DFT results

amorphous In39Sn39Zn22 oxide was studied in r2SCAN+rVV10 (remark: a learned potential made the glass), where its harmonic specific heat at 100 K equals 0.170 J/(g K), its harmonic specific heat at 150 K equals 0.248 J/(g K), its harmonic specific heat at 200 K equals 0.308 J/(g K), its harmonic specific heat at 250 K equals 0.352 J/(g K), its harmonic specific heat at 300 K equals 0.384 J/(g K) and its harmonic specific heat at 400 K equals 0.424 J/(g K).
Within r2SCAN+rVV10, Al₃₀.₃Zr₈.₁O₆₁.₆ glass (remark: a learned potential made the glass) is found to have a harmonic specific heat at 100 K of 0.200 J/(g K), a harmonic specific heat at 150 K of 0.346 J/(g K), a harmonic specific heat at 200 K of 0.474 J/(g K), a harmonic specific heat at 250 K of 0.577 J/(g K), a harmonic specific heat at 300 K of 0.657 J/(g K) and a harmonic specific heat at 400 K of 0.766 J/(g K).
glassy NiFeB (atomic ratio Ni:Fe:B = 46:38:16) was studied in r2SCAN meta-GGA (remark: a learned potential made the glass; some cells are partly ordered), where its harmonic specific heat at 500 K equals 0.474 J/(g K) and its harmonic specific heat at 600 K equals 0.482 J/(g K).
Within r2SCAN+rVV10, Si₃₅.₁La₂.₂O₄₀.₇N₂₁.₉ glass (remark: a learned potential made the glass) is found to have a harmonic specific heat at 100 K of 0.209 J/(g K), a harmonic specific heat at 150 K of 0.345 J/(g K), a harmonic specific heat at 200 K of 0.464 J/(g K), a harmonic specific heat at 250 K of 0.566 J/(g K), a harmonic specific heat at 300 K of 0.652 J/(g K) and a harmonic specific heat at 400 K of 0.782 J/(g K).
Within r2SCAN+rVV10, a-Si₂₁Sb₁₃Te₆₆ (at.%) (remark: a learned potential made the glass) is found to have a harmonic specific heat at 100 K of 0.171 J/(g K), a harmonic specific heat at 150 K of 0.196 J/(g K), a harmonic specific heat at 200 K of 0.210 J/(g K), a harmonic specific heat at 250 K of 0.218 J/(g K), a harmonic specific heat at 300 K of 0.222 J/(g K) and a harmonic specific heat at 400 K of 0.228 J/(g K).
GeTeSe glass (atomic ratio Ge:Te:Se = 17:35:48) was studied in r2SCAN+rVV10 (remark: a learned potential made the glass), where its harmonic specific heat at 100 K equals 0.195 J/(g K), its harmonic specific heat at 150 K equals 0.225 J/(g K), its harmonic specific heat at 200 K equals 0.240 J/(g K), its harmonic specific heat at 250 K equals 0.247 J/(g K), its harmonic specific heat at 300 K equals 0.252 J/(g K) and its harmonic specific heat at 400 K equals 0.256 J/(g K).
Within r2SCAN+rVV10, Sn₂₇.₃Ga₇.₃O₆₅.₅ glass (remark: a learned potential made the glass) is found to have a harmonic specific heat at 500 K of 0.463 J/(g K) and a harmonic specific heat at 600 K of 0.479 J/(g K).
amorphous Ge78Pb22 oxide was studied in r2SCAN+rVV10 (remark: a learned potential made the glass), where its harmonic specific heat at 500 K equals 0.461 J/(g K) and its harmonic specific heat at 600 K equals 0.479 J/(g K).
Within r2SCAN+rVV10, amorphous Si63La37 oxynitride with 22% N (remark: a learned potential made the glass) is found to have a harmonic specific heat at 500 K of 0.577 J/(g K) and a harmonic specific heat at 600 K of 0.607 J/(g K).
Si₃₉.₄B₂.₁O₁₁.₇N₄₆.₈ glass was studied in r2SCAN+rVV10 (remark: a learned potential made the glass), where its harmonic specific heat at 500 K equals 0.966 J/(g K) and its harmonic specific heat at 600 K equals 1.04 J/(g K).
Within r2SCAN+rVV10, GeAsSe glass (atomic ratio Ge:As:Se = 32:32:36) (remark: a learned potential made the glass) is found to have a harmonic specific heat at 500 K of 0.323 J/(g K) and a harmonic specific heat at 600 K of 0.325 J/(g K).
Within r2SCAN+rVV10, amorphous Sb19Ge16Se43Te22 (remark: a learned potential made the glass) is found to have a harmonic specific heat at 100 K of 0.193 J/(g K), a harmonic specific heat at 150 K of 0.222 J/(g K), a harmonic specific heat at 200 K of 0.236 J/(g K), a harmonic specific heat at 250 K of 0.243 J/(g K), a harmonic specific heat at 300 K of 0.247 J/(g K) and a harmonic specific heat at 400 K of 0.252 J/(g K).
Within r2SCAN+rVV10, Ta₁₈.₈Ti₈La₄O₆₉.₁ glass (remark: a learned potential made the glass) is found to have a harmonic specific heat at 100 K of 0.146 J/(g K), a harmonic specific heat at 150 K of 0.215 J/(g K), a harmonic specific heat at 200 K of 0.269 J/(g K), a harmonic specific heat at 250 K of 0.309 J/(g K), a harmonic specific heat at 300 K of 0.340 J/(g K) and a harmonic specific heat at 400 K of 0.380 J/(g K).